DFT results

cubic Na2O4W | DFT (r2SCAN) | clamped-ion dielectric constant ε∞ for polaron modeling 2.73 | zero-frequency permittivity ε(0) used in polaron modelling 5.6 | average LO phonon energy 53 meV